DFT-PBEsol predicts that Hf<sub>3</sub>Zr<sub>3</sub>Al<sub>2</sub>C<sub>2</sub> (space group Cm) has a volume of the unit cell of 346.5 Å³ and a number of formula units Z of 2.

PET-OMAD-S (machine-learned potential) predicts that TaV<sub>5</sub>N<sub>6</sub> (space group P-62m) has a volume of the unit cell of 104.3 Å³, a number of atoms in the cell of 12 and a volume per atom of 8.696 Å³.

r²SCAN+U predicts that BaMg<sub>30</sub>FeO<sub>32</sub> (space group P4/mmm) has a volume of the unit cell (Z = 1) of 626.6 Å³ and a volume per atom of 9.790 Å³.

DFT-PBEsol predicts that Al3InN4 (space group Pm-3m) has a volume of the unit cell of 76.79 Å³, a number of formula units Z of 1 and a volume per atom of 9.599 Å³.

SevenNet-l3i5 (machine-learned potential) predicts that Sn2ScTaO6 (space group P4/mmm) has a volume of the unit cell (Z = 1) of 135.8 Å³ and a volume per atom of 13.58 Å³.

DFT-PBEsol predicts that CrRu<sub>3</sub> (space group P6<sub>3</sub>/mmc) has a volume of the unit cell (16 atoms) of 206.3 Å³.

r²SCAN+U gives Ba<sub>3</sub>Bi<sub>3</sub>O<sub>8</sub> (space group P-1) a volume of the unit cell (Z = 2) of 495.9 Å³ and a volume per atom of 17.71 Å³.

DFT-PBEsol predicts that SrMg2Sn2 (space group I4/mmm) has a volume of the unit cell (Z = 2) of 282.5 Å³.

DFT-r2SCAN predicts that IrPt<sub>4</sub>Ni<sub>3</sub>Si<sub>4</sub> (space group Pm) has a volume of the unit cell (12 atoms) of 155.8 Å³.

r²SCAN+U gives BiMnO(AsO<sub>4</sub>) (space group P-1) a volume of the unit cell (16 atoms) of 222.6 Å³ and a volume per atom of 13.91 Å³.

PET-OMAD-S (machine-learned potential) gives LaRhSi<sub>2</sub> (space group R-3m) a volume of the unit cell (hexagonal axes) of 224.3 Å³ and a number of formula units Z of 3.

DFT-r2SCAN gives NiPdSi2 (space group P21/m) a volume of the unit cell of 107.1 Å³ and a number of formula units Z of 2.

PET-OMAD-S (machine-learned potential) gives SnSi<sub>2</sub>Ge<sub>3</sub> (space group P3m1) a volume of the unit cell of 140.9 Å³ and a number of atoms in the cell of 6.

MACE-MPA-0+D3(BJ) (machine-learned potential) predicts that CuP<sub>2</sub> (space group P2<sub>1</sub>/c) has a volume of the unit cell of 184.0 Å³ and a number of atoms in the cell of 12.

PET-OMAD-S+D3(BJ) (machine-learned potential) gives Cs<sub>2</sub>SiClBr<sub>5</sub> (space group I4mm) a volume of the unit cell of 533.6 Å³ and a number of formula units Z of 2.

HSE06+D3 predicts that C<sub>6</sub>H<sub>7</sub>N<sub>3</sub>OS (space group P2<sub>1</sub>/c) has a volume of the unit cell of 760.7 Å³ and a number of atoms in the cell of 72.